Within r2SCAN meta-GGA, CaMg2Zn9 (R-3m, No. 166) is found to have a bare conduction-electron plasma energy E_p of 5.19 eV, a smallest principal Drude plasma energy ħω_p of 5.14 eV, an energy of the lowest plasmon mode of 11.83 eV, a plasmonic quality factor −ε_1/ε_2 at 633 nm of 0.28, a total solar absorptance of an opaque surface of 27 % and a visible light transmittance of a 10 nm film of 11 %.

the Cs2TlBr5 (001) surface (Pnma, No. 62) (outermost layer CsBr3, subsurface Tl, from the bulk band edges) was studied in HSE06 hybrid DFT, where its E_vac − E_CBM equals 4.60 eV.

Within DFT-LDA, copper metagermanate (C2/m, No. 12) (remark: not the ground state) is found to have a magnetic moment per atom of 0.20 μ_B/atom.

Eu3Mn2AmO8 (Amm2, No. 38) was studied in r2SCAN+U, where its magnetic moment per atom equals 0.00 μ_B/atom.

N-type conduction in Na2BaSi2O6 (P21, No. 4) was studied in r2SCAN + spin-orbit coupling, where its S (900 K, doping 1e+18 cm⁻³) equals -536 uV/K, its S (900 K, doping 1e+19 cm⁻³) equals -339 uV/K and its S (900 K, doping 1e+20 cm⁻³) equals -156 uV/K.

Within r2SCAN+rVV10, amorphous Ge17Sb8Te75 (remark: a learned potential made the glass; its conductivities tend to be high) is found to have a κ_min (Cahill-Pohl, 300 K) of 0.24 W/m-K, a high-temperature limit of the Cahill-Pohl minimum thermal conductivity of 0.24 W/m-K, a compressional wave velocity of 2.22 km s⁻¹ and a transverse speed of sound of 1.19 km s⁻¹.

SrMg5Bi4 (P-3m1, No. 164) was studied in HSE06 + spin-orbit coupling, where its Seebeck coefficient along a at zero doping and T = 600 K equals -157 uV/K, its Seebeck coefficient along a at zero doping and T = 900 K equals -136 uV/K, its S_c (undoped, 300 K) equals 81 uV/K, its S_c (undoped, 600 K) equals 72 uV/K and its S_c (undoped, 900 K) equals 77 uV/K.

Within r2SCAN meta-GGA, KInAs2O7 (P-1, No. 2) is found to have a n(K 3p) per atom summed over filled states of 6.0, a centre of gravity of the occupied K 3p states with respect to the top of the valence band of -10.72 eV, a n(In 5s) per atom summed over filled states of 0.5, a centre of gravity of the occupied In 5s states with respect to the top of the valence band of -5.29 eV, a n(In 5p) per atom summed over filled states of 0.7 and a centre of gravity of the occupied In 5p states with respect to the top of the valence band of -3.64 eV.

Within r2SCAN+rVV10, Sr2U3S8 (C2/m, No. 12) is found to have a DOS at the Fermi level (SOC included) of 0.33 per eV per atom.

La3GaO (Pm-3m, No. 221) was studied in HSE06 hybrid DFT, where its computed bandgap energy equals 0.00 eV.

γ-H4NI was studied in SCAN+rVV10, where its V/N equals 13.1 Å³/atom.

Within r2SCAN meta-GGA, the neutral point defect V_Sb in Hf3Ti7Ga3Sb3 (P-62m, No. 189) (32-site supercell, all Δμ = 0 relative to the elemental phases) is found to have a ΔE_f of 3.93 eV.

The neutral point defect As_Ga (site 1 of 4) in Ga2AlN2As (Pm, No. 6) (24 atoms/cell) was studied in HSE06 hybrid DFT, where its density of states within about 0.4 eV of the Fermi energy equals 0.036 states/eV per atom.

C7H14BiNO2S2 (P21, No. 4) was studied in r2SCAN+rVV10, where its enthalpy of formation equals -0.29 eV atom⁻¹.

Within TM, Cd3PbS3Se (P4/mmm, No. 123) is found to have a V/N of 22.2 Å³/atom.

Within r2SCAN meta-GGA, Hf6BAs2 (P-62m, No. 189) is found to have a Hf 5d projected DOS at the Fermi level (states/eV per Hf atom) of 0.32, a B 2p projected DOS at the Fermi level (states/eV per B atom) of 0.029, an As 4s projected DOS at the Fermi level (states/eV per As atom) of 0.002 and an As 4p projected DOS at the Fermi level (states/eV per As atom) of 0.031.